PBEsol gives CSi11 in Cm, No. 8 a cell volume of 434.9 Å³ and a number of atoms in the cell of 24.

HSE06 gives Au2AlAsSe4 in I-4, No. 82 a cell volume of 413.1 Å³ and a number of formula units Z of 2.

r2SCAN predicts that KRbSr2Bi2 in P4mm, No. 99 has a cell volume (6 atoms) of 282.9 Å³ and a volume per atom of 47.15 Å³.

r2SCAN gives Ca2ZnSi2O7 in P-421m, No. 113 a cell volume (Z = 2) of 304.3 Å³ and a volume per atom of 12.68 Å³.

r2SCAN gives MnAlGe in P4mm, No. 99 a cell volume of 45.60 Å³ and a number of formula units Z of 1.

PET-MAD-S 1.6 (machine-learned potential) gives Ca2RhGeSn in C2/m a cell volume of 472.4 Å³, a number of atoms in the cell of 20 and a volume per atom of 23.62 Å³.

PET-OMAD-S (machine-learned potential) predicts that AlCu in Pm-3m, No. 221 has a cell volume (2 atoms) of 25.81 Å³.

r2SCAN predicts that TiRuTe in F-43m, No. 216 has a cell volume of 227.3 Å³ and a number of atoms in the cell of 12.

rigid-ion Morse (force field) gives Ba3Sn2O7 in Cmmm, No. 65 a cell volume (Z = 2) of 360.3 Å³.

PBEsol predicts that ZrTi2C3 in I4/mmm has a cell volume of 131.3 Å³, a number of atoms in the cell of 12 and a volume per atom of 10.94 Å³.

LDA gives rock salt ScN a cell volume of 86.85 Å³ and a number of formula units Z of 4.

r2SCAN+rVV10 gives MgIn2Te4 in I-4, No. 82 a cell volume of 492.5 Å³ and a number of formula units Z of 2.

Stillinger-Weber (force field) gives HgZn2Se3 in Cc a cell volume of 586.3 Å³ and a number of atoms in the cell of 24.

PBE gives V5Bi4Sb5 in P4/n, No. 85 a cell volume (28 atoms) of 610.7 Å³.

r2SCAN predicts that SrCa3Mg6Ga2 in R3m, No. 160 has a cell volume (hexagonal axes, 36 atoms) of 951.6 Å³ and a volume per atom of 26.43 Å³.

r2SCAN gives Sr2CuVO6 in Fm-3m, No. 225 a cell volume of 453.2 Å³, a number of formula units Z of 4 and a volume per atom of 11.33 Å³.